Crystal	Space group	Method	Result
Rb2LaZn3F12	R-3m, No. 166	r2SCAN	unit cell volume (hexagonal axes) 817.0 Å³; number of formula units Z 3
Hf2SnSiO8	Imm2	r2SCAN	unit cell volume 532.9 Å³; number of formula units Z 4; volume per atom 11.10 Å³
Mg2Pb3As3	P4mm	MACE-MPA-0 (machine-learned potential)	unit cell volume 200.0 Å³; number of formula units Z 1
Mo3Cr3Ga2	Pmm2, No. 25	r2SCAN	unit cell volume (8 atoms) 113.1 Å³; volume per atom 14.14 Å³